Calculated properties

Cs2CaCl3F (Immm); r2SCAN+rVV10 shifted to the HSE06 gap; refractive index at long wavelengths: 1.61; electronic permittivity: 2.60; refractive index at 589 nm: 1.63; birefringence at long wavelengths: 0.020; birefringence at 589 nm: 0.021; Abbe number: 52
Ni2(SeO3)(SeO4) (Cm); r2SCAN+U+rVV10 shifted to the HSE06 gap; refractive index at long wavelengths: 1.76; electronic permittivity: 3.08; refractive index at 589 nm: 1.79; birefringence at long wavelengths: 0.094; birefringence at 589 nm: 0.102; Abbe number: 34
C9H15NO2 (P1); r2SCAN+rVV10 shifted to the HSE06 gap; refractive index at long wavelengths: 1.59; electronic permittivity: 2.53; refractive index at 589 nm: 1.61; birefringence at long wavelengths: 0.112; birefringence at 589 nm: 0.119; Abbe number: 58
C5H6AgNO3 (P21/c); r2SCAN+rVV10 shifted to the HSE06 gap; refractive index at long wavelengths: 1.73; electronic permittivity: 2.98; refractive index at 589 nm: 1.75; birefringence at long wavelengths: 0.129; birefringence at 589 nm: 0.141; Abbe number: 42
CsK2PuO5 (Immm); r2SCAN shifted to the HSE06 gap; refractive index at long wavelengths: 1.93; electronic permittivity: 3.73; refractive index at 589 nm: 2.02; birefringence at long wavelengths: 0.015; birefringence at 589 nm: 0.055; Abbe number: 12
Na2BeSnAs2 (P3m1); r2SCAN shifted to the HSE06 gap; refractive index at long wavelengths: 3.05; electronic permittivity: 9.29; refractive index at 589 nm: 3.92; birefringence at long wavelengths: 0.434; birefringence at 589 nm: 0.786; onset of direct absorption at 1 per μm: 1.66 eV
PuS2Br2 (C2/m); r2SCAN+rVV10 shifted to the HSE06 gap; refractive index at long wavelengths: 2.37; electronic permittivity: 5.62; refractive index at 589 nm: 2.18; birefringence at long wavelengths: 0.292; birefringence at 589 nm: 1.095; onset of direct absorption at 1 per μm: 1.57 eV
C17H20AlNS (P-1); r2SCAN+rVV10 shifted to the HSE06 gap; refractive index at long wavelengths: 1.82; electronic permittivity: 3.31; refractive index at 589 nm: 1.90; birefringence at long wavelengths: 0.442; birefringence at 589 nm: 0.551; Abbe number: 13
CsAg2HfF8 (C2/m); r2SCAN shifted to the HSE06 gap; refractive index at long wavelengths: 1.87; electronic permittivity: 3.49; refractive index at 589 nm: 1.43; birefringence at long wavelengths: 0.817; birefringence at 589 nm: 0.514; onset of direct absorption at 1 per μm: 1.04 eV
ordered InBr0.6Cl0.4 (C2/m); r2SCAN+rVV10 shifted to the HSE06 gap; refractive index at long wavelengths: 2.65; electronic permittivity: 7.01; refractive index at 589 nm: 2.88; birefringence at long wavelengths: 0.004; birefringence at 589 nm: 0.008; onset of direct absorption at 1 per μm: 1.50 eV
CuSc5Se8 (F-43m); r2SCAN shifted to the HSE06 gap; refractive index at long wavelengths: 2.72; electronic permittivity: 7.39; refractive index at 589 nm: 3.11; onset of direct absorption at 1 per μm: 1.95 eV; calculated onset above band gap: 0.09 eV; onset of direct absorption at 10 per μm: 2.82 eV
Tl2PbMnCl6 (P-1); r2SCAN+U+rVV10 shifted to the HSE06 gap; refractive index at long wavelengths: 2.01; electronic permittivity: 4.03; refractive index at 589 nm: 2.07; birefringence at long wavelengths: 0.040; birefringence at 589 nm: 0.044; Abbe number: 22